Calculated properties

CdS(10-10) contacted by Cr3Si / r²SCAN with HSE06 band edges (remark: this method failed a lab check: a barrier's change between two contacts on one III–V crystal; this method failed a lab check: a barrier's change between two nitrides or other such compounds on Si or Ge) / electron barrier: 0.148 eV / hole barrier: 2.02 eV
Pd4Ag (space group R-3m, no. 166), -1% uniaxial strain along [11-20] / EAM (force field) / volume: 15.1 Å³ per atom